{"compound": "triclinic C26H30Cu2N4O10", "space_group": "P-1", "method": "hybrid DFT (HSE06)", "calculated smallest direct band-gap energy E_g,dir [eV]": 4.00}
{"compound": "tetragonal ErAgTe2", "space_group": "P-42_1m", "method": "hybrid DFT (HSE06)", "remark": "4f levels left out", "calculated smallest direct band-gap energy E_g,dir [eV]": 1.48, "calculated band gap in the presence of spin-orbit coupling [eV]": 1.37}
{"compound": "Ca2AsN3", "space_group": "Cmce", "method": "hybrid DFT (HSE06)", "calculated smallest direct band-gap energy E_g,dir [eV]": 4.02, "calculated band gap in the presence of spin-orbit coupling [eV]": 4.02}
{"compound": "MgCdS2", "space_group": "I-42d", "method": "hybrid DFT (HSE06)", "calculated smallest direct band-gap energy E_g,dir [eV]": 3.23, "calculated band gap in the presence of spin-orbit coupling [eV]": 3.22}
{"compound": "AuPS2", "space_group": "Pm", "method": "r2SCAN+rVV10", "calculated smallest direct band-gap energy E_g,dir [eV]": 1.01, "calculated band gap in the presence of spin-orbit coupling [eV]": 0.78}
{"compound": "RbNiIrCl6", "space_group": "P312", "method": "hybrid DFT (HSE06)", "calculated smallest direct band-gap energy E_g,dir [eV]": 3.68, "calculated band gap in the presence of spin-orbit coupling [eV]": 3.41}
{"compound": "hexagonal Ba7BrClF12", "space_group": "P-6", "method": "hybrid DFT (HSE06)", "calculated smallest direct band-gap energy E_g,dir [eV]": 7.01, "calculated band gap in the presence of spin-orbit coupling [eV]": 6.91}
{"compound": "Ba3OsO7", "space_group": "P4/mbm", "method": "hybrid DFT (HSE06)", "calculated smallest direct band-gap energy E_g,dir [eV]": 1.20, "calculated band gap in the presence of spin-orbit coupling [eV]": 1.02, "calculated minimum vertical band gap in the presence of SOC [eV]": 1.05}
{"compound": "triclinic CuMn2V3(PO4)6", "space_group": "P1", "method": "hybrid DFT (HSE06)", "calculated smallest direct band-gap energy E_g,dir [eV]": 2.54, "density ρ [g/cc]": 3.43, "decomposition energy (negative if stable) [meV/atom]": 31}
{"compound": "delta-Er2S3", "space_group": "P21/m", "experiment": "band gap = 2.58 eV (monoclinic, single crystal)", "method": "hybrid DFT (HSE06)", "remark": "4f levels left out", "calculated smallest direct band-gap energy E_g,dir [eV]": 2.31}
{"compound": "β-Mg3As2", "space_group": "P-3m1", "experiment": "Mg3As2 (cubic, Ia-3): band gap = 2.6 eV", "method": "DFT (r2SCAN)", "calculated smallest direct band-gap energy E_g,dir [eV]": 1.69}
{"compound": "monoclinic C26H39Cl2N2O4Sc", "space_group": "C2", "method": "r2SCAN+rVV10", "calculated smallest direct band-gap energy E_g,dir [eV]": 3.26}
{"compound": "monoclinic Rb2LaCeS4", "space_group": "P2/m", "method": "hybrid DFT (HSE06)", "calculated smallest direct band-gap energy E_g,dir [eV]": 3.02}
{"compound": "trigonal KCoSbF6", "space_group": "P3", "method": "hybrid DFT (HSE06)", "calculated smallest direct band-gap energy E_g,dir [eV]": 4.90, "calculated band gap in the presence of spin-orbit coupling [eV]": 4.80}
{"compound": "NaCO2Cl", "space_group": "C2/m", "method": "hybrid DFT (HSE06)", "calculated smallest direct band-gap energy E_g,dir [eV]": 6.09, "calculated band gap in the presence of spin-orbit coupling [eV]": 6.04}
{"compound": "trigonal Ba2H3Cl", "space_group": "P-3m1", "method": "DFT (r2SCAN)", "calculated smallest direct band-gap energy E_g,dir [eV]": 3.06}